Simulation summary

lanthanum oxynitrate [Pcca, no. 54] by r2SCAN+rVV10 → upper limit of the phonon spectrum 1635 cm-1, highest long-wavelength LO phonon frequency ωLO 1635 cm-1, centroid of the phonon DOS 478 cm-1, Debye temperature θD from the average phonon frequency 918 K, width of the largest phonon bandgap 247 cm-1, ZPVE 89.0 meV atom⁻¹
Zr₃CTe₃ [P2₁/m, no. 11] by r2SCAN → avg. Bader vol. (Zr) 14.5 Å^3, avg. Bader vol. (C) 16.9 Å^3, avg. Bader vol. (Te) 34.6 Å^3
Sr₂Fe₂P₃O₁₂F₂ [P-1, no. 2] by r2SCAN+U → net magnetic moment μ 0.00 μ_B/atom
GaSbSe [Pnma, no. 62], wavelength: 980, thickness: 1000, diameter: 20, bias: 1, gap: HSE06, bands: hse06 by HSE06, with r2SCAN's spin-orbit correction → theoretical absorber energy bandgap (Eg) in the photodiode 1.31 eV
Mo₆Ga₂KN₉ [P-6m2, no. 187] by r2SCAN → density 7.75 g/cm^3, E_hull (compound itself excluded from the hull) 214 meV atom⁻¹, cohesive energy per atom 5.00 eV/atom, electronic DOS g(EF) 0.28 per eV per atom
Ni4Al3Si [R3] by r2SCAN → closest Ni–Si contact distance 2.28 Å, closest Ni–Al contact distance 2.40 Å
AgBa₃SbO₆ [R-3c, no. 167] by r2SCAN → rms displacement of O along c at 298 K 0.096 Å, rms thermal displacement of O atoms normal to the c axis at 298 K 0.098 Å
CuSr₂O₂F₂ [I4/mmm, no. 139], at 300 K by r2SCAN → frequency at 50% cumulative lattice thermal conductivity 78 cm-1, frequency at 90% cumulative lattice thermal conductivity 258 cm-1
RhCu2Au [P4/mmm] by r2SCAN → formation energy per atom 0.04 eV/atom
RuNbP [Pnma, no. 62], electrons as charge carriers by HSE06+SOC → Seebeck coefficient (1e+18 cm⁻³ doping, 900 K) -4 uV/K, Seebeck coefficient (1e+19 cm⁻³ doping, 900 K) -5 uV/K, Seebeck coefficient (1e+20 cm⁻³ doping, 900 K) -5 uV/K, Seebeck coefficient (1e+21 cm⁻³ doping, 900 K) -10 uV/K
BiPt₄Pd₄ [I4/mmm, no. 139] by r2SCAN → electric field gradient Vzz at Pd -2.75 ×10²¹ V/m², absolute value of the nuclear quadrupole coupling constant of palladium 43.9 MHz, highest-frequency Pd NQR line 12.9 MHz, electric field gradient Vzz at Bi 1.67 ×10²¹ V/m², Bi quadrupolar asymmetry parameter ηQ 0.00
RuNiTi₂ [P4/mmm, no. 123] by r2SCAN → C11 302 GPa, C12 123 GPa, C13 146 GPa, C33 307 GPa, C44 83.8 GPa, C66 55.9 GPa
Cd₃MgTe₄ [P-43m, no. 215], point defect Va(Cd), in the growth that favours it most by r2SCAN+rVV10 with HSE06 band edges (remark: further charges may be stable) → formation energy with the Fermi level at midgap 1.35 eV
Mg₂YLa [P4/mmm, no. 123] by r2SCAN → ħω_p (intraband, unscreened) 2.75 eV, minimum principal-axis bare plasma energy ħω_p,min 2.66 eV, lowest plasmon frequency 11.00 eV, localized surface plasmon resonance quality factor −ε1/ε2 at 633 nm 0.41, solar-weighted absorptance of an optically thick sample 40 %, T_vis of a 10 nm film 29 %
PtZnSr₃O₆ [R-3c, no. 167], point defect Va(Sr) by r2SCAN with HSE06 band edges (remark: further charges may be stable) → E(1-/2-) - E_VBM 1.02 eV, E_CBM - E(1-/2-) 3.38 eV
NiCo₂Fe [Cmme, no. 67] by r2SCAN → volume-normalised absorption cross-section of a small spherical particle in water over 400–700 nm 13 μm²/μm³, volume-normalised absorption cross-section of a small spherical particle in water over 700–1350 nm 4.4 μm²/μm³
CaNb₂O₂₁P₆ [C2/m, no. 12] by r2SCAN → E above hull 0.0 meV atom⁻¹, cohesive energy per atom 5.75 eV/atom, density 2.83 g/cm^3
Ba3Cu2Sb4 [C2/m] by r2SCAN+rVV10 (remark: metallic, and in good metals electrons carry most of the heat) → bulk modulus divided by modulus of rigidity 1.82, longitudinal speed of sound 3.45 km s⁻¹, transverse sound velocity 1.94 km s⁻¹, Debye sound velocity vD 2.16 km s⁻¹, TD 204 K, glass limit of κ_lat 0.41 W/(m K)
orthorhombic Sr2Si [Pnma], Si vacancy by DD-RSH-CAM (remark: further charges may be stable) → E(2+/1+) - E_VBM 0.61 eV, E_CBM - E(2+/1+) 0.15 eV
IGZO [P2/m, no. 10], Ga(Zn)-Va(In) associate, an ordered alloy by PBE0 (remark: Ga_Zn–v_In can rearrange into a lower defect) → E(1-/2-) - E_VBM 1.64 eV
Sc6Nb3C8 [P-31m] by r2SCAN → elastic shear modulus 136 GPa, E 328 GPa
Na₄Fe(P₃O₉)₂·4H₂O [P-1, no. 2] by Boltzmann equation in r2SCAN+U → r2SCAN+U average phonon linewidth-to-frequency ratio at 300 K 47.8 %
ZnNi₂Ge [Fm-3m, no. 225], point defect Va(Ge)⁰, Ge-rich by r2SCAN (remark: ends as Ni on Ge's site beside a vacancy of Ni) → formation energy 0.23 eV
VMo2MnB8 [R3m] by PBEsol → density 6.44 g/cm^3, E_hull (compound itself excluded from the hull) 27 meV atom⁻¹, electronic DOS g(EF) 0.29 per eV per atom